LAK gives NbS2 (niobium(IV) sulfide) (P6_3/mmc, hexagonal) (uniaxially strained by -3% along [11-20]) a density of states within about 0.4 eV of the Fermi level of 0.556 states/eV per atom.
HSE06 gives Rb2CuCl3 (Pnma) a calculated least direct gap of 3.93 eV and a calculated band gap with spin-orbit coupling of 3.89 eV.
r²SCAN+rVV10 gives Ba2Ca2SbAsO (I4mm, tetragonal) (600 K) a lattice thermal conductivity within one 100 nm grain (a) of 1.5 W/(m K), a lattice thermal conductivity within one 100 nm grain (b) of 1.5 W/(m K) and a lattice thermal conductivity within one 100 nm grain (c) of 0.52 W/(m K).
r2SCAN predicts that TiFe2Ni9 (P4/mmm, tetragonal) has a volume of 11.1 Å³/atom.
r2SCAN predicts that In2O3 (P-421c) has a static dielectric constant of 10.1.
r²SCAN + SOC predicts that BaBiBS4 (P21/m) has a valence spin splitting of 0.00 meV, a valence spin splitting coefficient α of 0.00 eV Å, a conduction spin splitting of 0.00 meV and a conduction spin splitting coefficient α of 0.00 eV Å.
r2SCAN gives Hf2FeRh (P4/mmm, tetragonal) a field gradient Vzz (Rh) of 4.37 ×10²¹ V/m² and a field gradient's asymmetry (Rh) of 0.00.
r2SCAN predicts that Zr4AuAs (P4/mcc, tetragonal) has an interband ε2 (0.5 eV) of 65, an interband ε2 (0.75 eV) of 64, an interband ε2 (1 eV) of 43, an interband ε2 (1.25 eV) of 32, an interband ε2 (1.5 eV) of 25 and an interband ε2 (2 eV) of 24.